{"formula": "Ti₈Mo₂NiPt", "sg": "I4/mmm", "case": "+0.75% equibiaxial strain in (100)", "xc": "PBEsol+DMFT", "electronic heat capacity coefficient γ [mJ/(mol K²)]": 41.29}
{"formula": "TiPdAu", "sg": "I4mm", "xc": "PBEsol+DMFT", "electronic heat capacity coefficient γ [mJ/(mol K²)]": 4.050}
{"formula": "Ni₈N", "sg": "Fm3̄m", "case": "(111)-oriented surface, t_film = 4.1 Å", "xc": "PBEsol+DMFT", "electronic heat capacity coefficient γ [mJ/(mol K²)]": 91.71}
{"formula": "TiCr₂TaC₂", "sg": "P6₃/mmc", "xc": "PBEsol+DMFT", "electronic heat capacity coefficient γ [mJ/(mol K²)]": 15.930}
{"formula": "TiAgZnIn", "sg": "P4mm", "case": "(110)-oriented surface, t_film = 4.2 Å", "xc": "PBEsol+DMFT", "electronic heat capacity coefficient γ [mJ/(mol K²)]": 25.220}
{"formula": "TiCo5", "sg": "F-43m", "case": "+2.25% biaxial strain in the (001) plane, other dimensions held", "xc": "PBEsol+DMFT", "electronic heat capacity coefficient γ [mJ/(mol K²)]": 94.38}
{"formula": "Ti2Si", "sg": "I4/mcm", "xc": "PBEsol+DMFT", "electronic heat capacity coefficient γ [mJ/(mol K²)]": 4.077}
{"formula": "Pt₂Co₅Ni₃", "sg": "P3m1", "xc": "PBEsol+DMFT", "electronic heat capacity coefficient γ [mJ/(mol K²)]": 203.2}
{"formula": "B2 RhGa", "sg": "Pm3̄m", "xc": "PBEsol+DMFT", "electronic heat capacity coefficient γ [mJ/(mol K²)]": 1.632}
{"formula": "rutile vanadium(IV) oxide (VO2)", "sg": "P4₂/mnm", "xc": "PBEsol+DMFT", "electronic heat capacity coefficient γ [mJ/(mol K²)]": 20.502}
{"formula": "WNi₃", "sg": "Pm3̄n", "xc": "PBEsol+DMFT", "electronic heat capacity coefficient γ [mJ/(mol K²)]": 1.632}
{"formula": "VWIr₂", "sg": "Imma", "xc": "PBEsol+DMFT", "electronic heat capacity coefficient γ [mJ/(mol K²)]": 5.984}
{"formula": "CaTi₂Ir₂", "sg": "I4/mmm", "xc": "PBEsol+DMFT", "electronic heat capacity coefficient γ [mJ/(mol K²)]": 11.360}
{"formula": "Y₄CoCuS₂", "sg": "Pm", "xc": "PBEsol+DMFT", "electronic heat capacity coefficient γ [mJ/(mol K²)]": 13.808}
{"formula": "Co₅Ni₂", "sg": "I4/mmm", "case": "under an applied pressure of 2 GPa", "xc": "PBEsol+DMFT", "electronic heat capacity coefficient γ [mJ/(mol K²)]": 94.36}
{"formula": "Ni₅Sb", "sg": "Cmmm", "xc": "PBEsol+DMFT", "electronic heat capacity coefficient γ [mJ/(mol K²)]": 24.426}